{"formula": "pyrite iron disulfide", "sg": "Pa-3", "observed": "shear modulus 125.7 GPa (pyrite, single crystal, 298 K), Young's modulus 286.8 GPa (pyrite, 298 K, average value), Poisson's ratio 0.15 (pyrite), C11 377 GPa (single crystal, x-ray thermal diffuse scattering), C12 31 GPa (pyrite, single crystal, 298 K)", "xc": "DFT (LDA)", "isotropic shear modulus [GPa]": 162, "isotropic Young's modulus [GPa]": 381, "isotropic Poisson's ratio": 0.177, "elastic constant C11 [GPa]": 487, "elastic constant C12 [GPa]": 51.5, "elastic constant C13 [GPa]": 51.5}